Calculated properties

formula	symmetry	functional	remark	result
AuBiOTe	P4/nmm	MACE-MPA-0 (machine-learned potential)	-	volume of the conventional unit cell (8 atoms) 172.9 Å³; volume per atom 21.61 Å³
cubic perovskite MoBaO₃	Pm-3m, no. 221	DFT (r2SCAN)	-	conventional cell volume (Z = 1) 66.65 Å³
1T-hafnium(IV) sulfide	-	PBE+D3(BJ)	doubtful	volume of the conventional unit cell (Z = 1) 64.94 Å³
boron trisulfide	Cmcm, no. 63	DFT (r2SCAN)	-	volume of the unit cell (Z = 4) 458.2 Å³; volume per atom 22.91 Å³
Sc2AlN3	P21/m	DFT-PBEsol	-	cell volume (Z = 2) 123.2 Å³
hexagonal diamond Si	P63/mmc	PET-MAD-S 1.6 (machine-learned potential)	-	volume of the conventional unit cell 80.84 Å³; number of atoms in the cell 4; volume per atom 20.21 Å³
TiRb₂F₄Cl₂	C2/m, no. 12	hybrid DFT (HSE06)	-	cell volume (18 atoms) 402.0 Å³
AuPt	R-3m, no. 166	EAM (force field)	-	unit cell volume (hexagonal axes) 95.73 Å³; number of formula units Z 3